First-principles data

With r²SCAN, we obtain for cubic Ni<sub>4</sub>Zn<sub>9</sub> (space group I-43m) a saturation magnetic polarisation J<sub>s</sub> of 0.039 T and a spin polarisation at the Fermi level of -13 %.
With r2SCAN+U, we obtain for monoclinic Li<sub>2</sub>Ni<sub>3</sub>(P<sub>2</sub>O<sub>7</sub>)<sub>2</sub> (space group P2<sub>1</sub>/c) an average Bader charge of Li of 0.92 e, an average Bader charge of Ni of 1.42 e, an average Bader charge of P of 3.89 e and an average Bader charge of O of -1.55 e.
Calculations on triclinic La<sub>3</sub>In<sub>3</sub>Ga (space group P-1) with OFR2 yield a density of electronic states g(E) within roughly 0.4 eV on either side of the Fermi level of 0.855 states/eV per atom.
Calculations on tetragonal KBaNbMoO<sub>6</sub> (space group I4<sub>1</sub>22) with r²SCAN yield an atomic volume of 13.1 A^3/atom.
With r²SCAN, we obtain for monoclinic Zr<sub>2</sub>GaGe (space group P2<sub>1</sub>/m) a bulk elastic modulus of 129 GPa.
With HSE06, we obtain for tetragonal Ag<sub>2</sub>GaAlO<sub>4</sub> (space group I-4) a calculated energy gap of 2.00 eV.
Calculations on monoclinic SrAlCr<sub>2</sub>O<sub>8</sub> (space group Cm) with r2SCAN+U yield a heat of formation of -2.37 eV atom⁻¹.
Calculations on Ba2Ag(PO4)2 (space group C2/m) with r²SCAN yield a largest on-site spin moment (sphere-integrated) of 0.44 Bohr magnetons.